Calculated properties

monoclinic HfSTe (P2/m, #10)
functional: r2SCAN+rVV10
ΔE (vs. R-3m phase): -2.14 meV per atom